Simulation summary

Ca$_2$MgP$_2$ (space group Pmc2$_1$, No. 26)
functional: DFT (r2SCAN)
unit cell volume: 239.3 Å³
number of atoms in the cell: 10
volume per atom: 23.93 Å³

Ge$_2$Ir$_2$MgY (space group P$\bar{3}$m1, No. 164)
functional: DFT (r2SCAN)
unit cell volume (Z = 1): 105.1 Å³
volume per atom: 17.52 Å³